| formula | space group | functional | remark | result |
|---|---|---|---|---|
| AgY6S5 | #12 | r2SCAN | - | rigidity modulus 48.1 GPa; modulus of elasticity in tension 122 GPa; Poisson's ratio 0.27; crystal density 5.07 g cm⁻³; bulk modulus (K) 88.2 GPa; universal elastic anisotropy index 1.1 |
| BaSr2Mg2As4 | C2/m | PBEsol | - | ΔH_f -0.97 eV/atom |
| TiSi2(010) [Cmcm] deposited on InP(110) [F-43m] | - | r²SCAN+rVV10 | this method failed a lab check: work of separation | separation work 1.79 J/m² |
| ordered VSe1.5Te0.5 | #187 | r²SCAN+D3(BJ) | - | V/N 21.7 Å³ per atom |
| FeCd4OSe4 | #82 | SCAN+rVV10 | doubtful: the run may have ended in a false, metastable or unconverged electronic or spin state | electronic density of states near the Fermi level (within about 0.4 eV) 0.283 states/eV per atom; spin polarization near the Fermi level -96.72 % |
| MoNb2O8 | #1 | r2SCAN | - | Frohlich constant for electrons 2.36; conduction-band polaron binding energy 210 meV; average LO phonon energy 86 meV |
| In3Pd4Ba2Sb | #115 | r2SCAN | - | density of states at the Fermi level 0.42 per eV per atom |
| HoPmCe2N4 | #10 | r2SCAN | 4f levels left out | theoretical band gap E_g 0.00 eV |
| TiSi2(021) [Cmcm] deposited on YAlO3(001) [Pnma] | - | r²SCAN+rVV10 | - | shortest distance across the interface 1.73 Å; interface dipole barrier 1.23 eV |
| In9Zn2Ca3 | #71 | r2SCAN | - | Ca 3d partial density of states at the Fermi level per eV per Ca atom 0.33; Zn 3d partial density of states at the Fermi level per eV per Zn atom 0.009; In 5s partial density of states at the Fermi level per eV per In atom 0.088; In 5p partial density of states at the Fermi level per eV per In atom 0.27 |
| Li4Ba3As4 | Immm | r²SCAN with spin–orbit coupling | - | band gap E_g including spin-orbit coupling (r2SCAN) 0.25 eV |
| Pt2BaS3 | #92 | r2SCAN | - | rms displacement of Ba along c at 298 K 0.107 Å; rms displacement of Ba perpendicular to c at 298 K 0.160 Å; rms displacement of Pt along c at 298 K 0.081 Å; rms displacement of Pt perpendicular to c at 298 K 0.098 Å; rms displacement of S along c at 298 K 0.089 Å; rms displacement of S perpendicular to c at 298 K 0.122 Å |